Simulation summary

| Crystal | Space group | System | Theory | Result |
|---|---|---|---|---|
| LaCuS2 | P21/c | electrons | HSE06+SOC | thermopower at 900 K for a doping level of 1e+18 cm⁻³ -643 uV/K; thermopower at 900 K for a doping level of 1e+19 cm⁻³ -446 uV/K; thermopower at 900 K for a doping level of 1e+20 cm⁻³ -262 uV/K; thermopower at 900 K for a doping level of 1e+21 cm⁻³ -124 uV/K |
| monoclinic Ga2O3(100) on cubic InAs(100) | - | - | r2SCAN+rVV10 | work of separation W_sep 0.646 J m-2; shortest film–substrate distance 2.24 angstrom; interface dipole 0.152 eV |
| Zn4TeSe3 | P-43m | (110) surface, ending in Zn2TeSe over Zn2Se2, from the bulk band edges | r2SCAN+rVV10 | surface EA 4.2 eV |
| Ba5Y8Ni4O21 | I4/m | - | r2SCAN+U | conduction-band effective mass 2.80 m0 |
| Co2Sn3Ge | Pn-3m | - | SevenNet-0 (machine-learned potential) | enthalpy of formation -0.1 eV per atom |
| Ni3PtO2(BO3)2 | C2/m | - | r2SCAN+U | shear modulus 75.3 GPa; modulus of elasticity in tension 198 GPa; Poisson's coefficient ν 0.32; ρ_calc 6.42 g/cc; bulk modulus (K) 178 GPa; AU 0.72 |
| SrPtCuGe2 | I-4m2 | - | DFT (r2SCAN) | electric field gradient Vzz at Sr -1.58 ×10²¹ V/m²; electric field gradient asymmetry η at the strontium nucleus 0.00; absolute value of the nuclear quadrupole coupling constant of strontium 11.6 MHz; position of the highest-frequency peak in the strontium NQR spectrum 1.94 MHz; electric field gradient Vzz at Cu 0.84 ×10²¹ V/m²; electric field gradient asymmetry η at the copper nucleus 0.00 |
| Co2Rh9Zn | P4/mmm | - | DFT (r2SCAN) | volume 13 A^3/atom |